Calculated properties

DFT-r2SCAN predicts that TaSn (P213) has a R at λ = 450 nm of 44 %, a R at λ = 550 nm of 46 %, a R at λ = 633 nm of 49 % and a R at λ = 650 nm of 49 %.
DFT-r2SCAN predicts that orthorhombic BaAg (Pnma, No. 62) has a R at λ = 450 nm of 48 %, a R at λ = 550 nm of 52 %, a R at λ = 633 nm of 58 % and a R at λ = 650 nm of 58 %.
DFT-r2SCAN gives orthorhombic PdPtP (Pnma, No. 62) a R at λ = 450 nm of 52 %, a R at λ = 550 nm of 53 %, a R at λ = 633 nm of 59 % and a R at λ = 650 nm of 60 %.
DFT-r2SCAN gives trigonal TaGeSi (P3₂12, No. 153) a R at λ = 450 nm of 54 %, a R at λ = 550 nm of 56 %, a R at λ = 633 nm of 50 % and a R at λ = 650 nm of 49 %.
DFT-r2SCAN predicts that tetragonal MgRhGe₄ (I4/mcm, No. 140) has a R at λ = 450 nm of 57 %, a R at λ = 550 nm of 55 %, a R at λ = 633 nm of 58 % and a R at λ = 650 nm of 58 %.
DFT-r2SCAN predicts that tetragonal La₂PdPt₄Sb₃ (P4̄m2, No. 115) has a R at λ = 450 nm of 41 %, a R at λ = 550 nm of 49 %, a R at λ = 633 nm of 48 % and a R at λ = 650 nm of 48 %.
DFT-r2SCAN predicts that cubic Rh₂TiGa (Fm3̄m, No. 225) has a R at λ = 450 nm of 47 %, a R at λ = 550 nm of 47 %, a R at λ = 633 nm of 48 % and a R at λ = 650 nm of 47 %.
DFT-r2SCAN predicts that V8C3N2 (C2/m) has a R at λ = 450 nm of 54 %, a R at λ = 550 nm of 58 %, a R at λ = 633 nm of 57 % and a R at λ = 650 nm of 57 %.